Computed values

SrZrGeO5 (C2/c), holes by HSE06 with spin–orbit coupling -> Seebeck coefficient at 600 K (doping 1e+18 per cm³) 752 μV/K, Seebeck coefficient at 600 K (doping 1e+19 per cm³) 554 μV/K, Seebeck coefficient at 600 K (doping 1e+20 per cm³) 355 μV/K, Seebeck coefficient at 600 K (doping 1e+21 per cm³) 158 μV/K
InSe3 (P1), p-type conduction by HSE06 with spin–orbit coupling -> Seebeck coefficient at 600 K (doping 1e+18 per cm³) 714 μV/K, Seebeck coefficient at 600 K (doping 1e+19 per cm³) 516 μV/K, Seebeck coefficient at 600 K (doping 1e+20 per cm³) 320 μV/K, Seebeck coefficient at 600 K (doping 1e+21 per cm³) 144 μV/K
monoclinic barium bismuthate (C2/m), electron transport by HSE06 with spin–orbit coupling -> Seebeck coefficient at 600 K (doping 1e+18 per cm³) -436 μV/K, Seebeck coefficient at 600 K (doping 1e+19 per cm³) -280 μV/K, Seebeck coefficient at 600 K (doping 1e+20 per cm³) -130 μV/K
Sn4Ca3SrO12 (Pm), electron transport by HSE06 with spin–orbit coupling -> Seebeck coefficient at 600 K (doping 1e+18 per cm³) -459 μV/K, Seebeck coefficient at 600 K (doping 1e+19 per cm³) -265 μV/K, Seebeck coefficient at 600 K (doping 1e+20 per cm³) -101 μV/K
Cs2PtH6 (Fm-3m), holes by r2SCAN with spin–orbit coupling -> Seebeck coefficient at 600 K (doping 1e+18 per cm³) 787 μV/K, Seebeck coefficient at 600 K (doping 1e+19 per cm³) 589 μV/K, Seebeck coefficient at 600 K (doping 1e+20 per cm³) 390 μV/K, Seebeck coefficient at 600 K (doping 1e+21 per cm³) 194 μV/K
monoclinic gallium(III) sulfide (Cc), electron transport by HSE06 with spin–orbit coupling -> Seebeck coefficient at 600 K (doping 1e+20 per cm³) -108 μV/K
CuAu-ordered InGaP2 (P-4m2), electrons by HSE06 with spin–orbit coupling -> Seebeck coefficient at 600 K (doping 1e+18 per cm³) -352 μV/K, Seebeck coefficient at 600 K (doping 1e+19 per cm³) -193 μV/K, Seebeck coefficient at 600 K (doping 1e+20 per cm³) -113 μV/K
RhBr3 (rhodium(III) bromide) (C2/m), p-type conduction by r2SCAN with spin–orbit coupling (remark: The undoped crystal's own electrons and holes change the coefficient by 10 μV/K or more up to 10¹⁸ per cm³ at 900 K, and the second set's often at heavier doping and lower temperature too. Those values hang on the gap, and on giving electrons and holes the same relaxation time. r2SCAN usually makes a gap too narrow. HSE06 gives these bands a gap of 2.49 eV) -> Seebeck coefficient at 600 K (doping 1e+18 per cm³) 762 μV/K, Seebeck coefficient at 600 K (doping 1e+19 per cm³) 564 μV/K, Seebeck coefficient at 600 K (doping 1e+20 per cm³) 366 μV/K, Seebeck coefficient at 600 K (doping 1e+21 per cm³) 175 μV/K
Cu2GaAlTe4 (I-42m), electrons by r2SCAN with spin–orbit coupling (remark: The undoped crystal's own electrons and holes change the coefficient by 10 μV/K or more up to 10¹⁸ per cm³ at 600 K and up to 10¹⁹ at 900 K, and the second set's often at heavier doping and lower temperature too. Those values hang on the gap, and on giving electrons and holes the same relaxation time. r2SCAN usually makes a gap too narrow. HSE06 gives these bands a gap of 0.88 eV) -> Seebeck coefficient at 600 K (doping 1e+18 per cm³) -341 μV/K, Seebeck coefficient at 600 K (doping 1e+19 per cm³) -268 μV/K, Seebeck coefficient at 600 K (doping 1e+20 per cm³) -113 μV/K
Mg2ZnMoO6 (R3), holes by r2SCAN with spin–orbit coupling -> Seebeck coefficient at 600 K (doping 1e+18 per cm³) 764 μV/K, Seebeck coefficient at 600 K (doping 1e+19 per cm³) 566 μV/K, Seebeck coefficient at 600 K (doping 1e+20 per cm³) 369 μV/K, Seebeck coefficient at 600 K (doping 1e+21 per cm³) 178 μV/K
CsBr3 (cesium tribromide) (Pnma), electron transport by HSE06 with spin–orbit coupling (remark: The electrons are so heavy that they may hop rather than move in bands, which the calculation assumes) -> Seebeck coefficient at 600 K (doping 1e+18 per cm³) -786 μV/K, Seebeck coefficient at 600 K (doping 1e+19 per cm³) -587 μV/K, Seebeck coefficient at 600 K (doping 1e+20 per cm³) -389 μV/K, Seebeck coefficient at 600 K (doping 1e+21 per cm³) -188 μV/K
Ag2BaSiTe3Se (P1), p-type conduction by r2SCAN with spin–orbit coupling (remark: The undoped crystal's own electrons and holes change the coefficient by 10 μV/K or more up to 10¹⁹ per cm³ at 600 K and up to 10¹⁹ at 900 K, and the second set's often at heavier doping and lower temperature too. Those values hang on the gap, and on giving electrons and holes the same relaxation time. r2SCAN usually makes a gap too narrow. HSE06 gives these bands a gap of 0.55 eV) -> Seebeck coefficient at 600 K (doping 1e+18 per cm³) 98 μV/K, Seebeck coefficient at 600 K (doping 1e+19 per cm³) 230 μV/K, Seebeck coefficient at 600 K (doping 1e+20 per cm³) 96 μV/K
NaI·2H2O (P-1), electron transport by HSE06 with spin–orbit coupling -> Seebeck coefficient at 600 K (doping 1e+18 per cm³) -462 μV/K, Seebeck coefficient at 600 K (doping 1e+19 per cm³) -267 μV/K, Seebeck coefficient at 600 K (doping 1e+20 per cm³) -102 μV/K
InBa2O3Br (P4/nmm), p-type conduction by r2SCAN with spin–orbit coupling -> Seebeck coefficient at 600 K (doping 1e+18 per cm³) 614 μV/K, Seebeck coefficient at 600 K (doping 1e+19 per cm³) 416 μV/K, Seebeck coefficient at 600 K (doping 1e+20 per cm³) 220 μV/K, Seebeck coefficient at 600 K (doping 1e+21 per cm³) 73 μV/K
AuCsTe (Pmma), p-type conduction by HSE06 with spin–orbit coupling -> Seebeck coefficient at 600 K (doping 1e+18 per cm³) 571 μV/K, Seebeck coefficient at 600 K (doping 1e+19 per cm³) 375 μV/K, Seebeck coefficient at 600 K (doping 1e+20 per cm³) 194 μV/K, Seebeck coefficient at 600 K (doping 1e+21 per cm³) 61 μV/K
ZnBa2O3 (C2/c), p-type conduction by r2SCAN with spin–orbit coupling (remark: The holes are so heavy that they may hop rather than move in bands, which the calculation assumes) -> Seebeck coefficient at 600 K (doping 1e+18 per cm³) 840 μV/K, Seebeck coefficient at 600 K (doping 1e+19 per cm³) 641 μV/K, Seebeck coefficient at 600 K (doping 1e+20 per cm³) 443 μV/K, Seebeck coefficient at 600 K (doping 1e+21 per cm³) 246 μV/K